## SiAsH (P3m1, trigonal)
PBEsol results
unit cell volume (Z = 1): 58.44 Å³
volume per atom: 19.48 Å³

## calcium iridium gallium nitride Ca2IrGaN (P4/mmm, tetragonal)
LDA results
unit cell volume (Z = 1): 89.43 Å³

## ZnY2GeN4 (I-42m, tetragonal)
LDA results
unit cell volume (16 atoms): 225.0 Å³
volume per atom: 14.07 Å³

## Li4Ti4O7N (Pmm2, orthorhombic)
r2SCAN results
unit cell volume (Z = 1): 140.3 Å³

## Y-Sc-In compound Y2ScIn9 (P4/mmm, tetragonal)
r2SCAN results
unit cell volume: 287.5 Å³
number of atoms in the cell: 12

## cadmium mercury sulfide Cd3HgS4 (P3m1, trigonal)
PBEsol results
unit cell volume (8 atoms): 200.0 Å³

## titanium aluminum phosphide Ti3AlP4 (P63/mmc, hexagonal)
r2SCAN+rVV10 results
unit cell volume: 251.7 Å³
number of formula units Z: 2

## molybdenum cadmium carbide Mo2CdC (R3m, rhombohedral)
PBEsol results
unit cell volume (hexagonal axes): 169.5 Å³
number of atoms in the cell: 12